formula  space group  method  result
DyMn6Sn6  P6/mmm  DFT-r2SCAN  energy above hull 4 meV/atom; states at Fermi level 0.53 per eV per atom; unenhanced Sommerfeld coefficient 16.1 mJ/(mol K²); density 7.97 g/cm³; net moment without 4f moments 0.00 μB per formula unit; formation energy with spin-orbit coupling -0.189 eV/atom
Au3Ga2Bi  Pmmn, No. 59  DFT-r2SCAN  energy above hull 39 meV/atom; cohesive energy 3.15 eV/atom; states at Fermi level 0.30 per eV per atom; unenhanced Sommerfeld coefficient 4.20 mJ/(mol K²); density 12.55 g/cm³; formation energy with spin-orbit coupling -0.110 eV/atom